{"formula": "Sn2AlInSr3", "sg": "Imm2", "xc": "r²SCAN", "incompressibility [GPa]": 38}
{"formula": "Am2O5C", "sg": "Cmcm", "xc": "r²SCAN", "VBM offset between the two spin channels [eV]": 2.43, "E_CBM(opposite spin) − E_CBM [eV]": 1.98}
{"formula": "Cu3Bi6S10I", "sg": "Pnma", "xc": "PBEsol", "formation energy [eV atom⁻¹]": -0.34}
{"formula": "N2H8KSiF7", "sg": "P212121", "xc": "diffusion Monte Carlo on cohesion (with LDA's fixed nodes, against r²SCAN)", "DMC correction to the cohesive energy [eV atom⁻¹]": 0.02}
{"formula": "PtFe2Sr3O9", "sg": "P-3m1", "xc": "r²SCAN+U", "R(450 nm) [%]": 18, "R(550 nm) [%]": 26, "R(633 nm) [%]": 26, "R(650 nm) [%]": 23}
{"formula": "SrBaGeO4", "sg": "P212121", "case": "conduction-band electrons", "xc": "HSE06+SOC", "Seebeck coefficient S at T = 900 K and doping concentration 1e+18 cm⁻³ [uV/K]": -517, "Seebeck coefficient S at T = 900 K and doping concentration 1e+19 cm⁻³ [uV/K]": -321, "Seebeck coefficient S at T = 900 K and doping concentration 1e+20 cm⁻³ [uV/K]": -143}
{"formula": "AuBaP", "sg": "P63/mmc", "xc": "r²SCAN+SOC", "remark": "The undoped crystal's own electrons and holes change the coefficient by 10 μV/K or more up to 10²⁰ per cm³ at 300 K, up to 10²⁰ at 600 K and up to 10²⁰ at 900 K, and the second set's often at heavier doping and lower temperature too. Those values, of which some even have their sign reversed, hang on the overlap, and on giving electrons and holes the same relaxation time. r2SCAN can close a real gap", "σ/τ (undoped, 300 K) [×10¹⁸ per Ω m s]": 22, "σ/τ (undoped, 600 K) [×10¹⁸ per Ω m s]": 25, "σ/τ (undoped, 900 K) [×10¹⁸ per Ω m s]": 30}
{"formula": "CdHgF5", "sg": "C2/c", "xc": "r²SCAN", "theoretical smallest direct gap [eV]": 0.40, "theoretical band gap with SOC [eV]": 0.19}
{"formula": "α-Ta2SrO6", "case": "conduction-band electrons", "xc": "HSE06+SOC", "Seebeck coefficient S at T = 900 K and doping concentration 1e+18 cm⁻³ [uV/K]": -700, "Seebeck coefficient S at T = 900 K and doping concentration 1e+19 cm⁻³ [uV/K]": -502, "Seebeck coefficient S at T = 900 K and doping concentration 1e+20 cm⁻³ [uV/K]": -308, "Seebeck coefficient S at T = 900 K and doping concentration 1e+21 cm⁻³ [uV/K]": -138}
{"formula": "Zr4GaN3", "sg": "P63/mmc", "xc": "r²SCAN", "CIE L*": 85, "a* coordinate in CIELAB color space": -4, "color parameter b*": 6, "C* value in CIELAB color space": 7}
{"formula": "Mo3TiCN3", "sg": "Pm-3m", "xc": "HSEsol", "lowest optical phonon frequency at Γ (imaginary shown as negative) [1/cm]": -280.7}
{"formula": "GaAg2SbSe4", "sg": "I-4", "xc": "r²SCAN+rVV10", "mean atomic volume [Å³ per atom]": 27.4}
{"formula": "NiVSi", "sg": "C2/m", "xc": "PBEsol", "formation energy [eV atom⁻¹]": -0.50}
{"formula": "Al9Ru2Y3", "sg": "Immm", "xc": "vdW-DF-cx", "density of states within about 0.4 eV of the Fermi energy [states/eV per atom]": 0.414}
{"formula": "Mn3OF5", "sg": "P1", "xc": "r²SCAN+U", "⟨V_Bader⟩(Mn) [Å3]": 9.4, "⟨V_Bader⟩(O) [Å3]": 14.3, "⟨V_Bader⟩(F) [Å3]": 13.6}
{"formula": "Ir3TiO8", "sg": "R-3", "xc": "r²SCAN", "formation energy [eV atom⁻¹]": -1.41}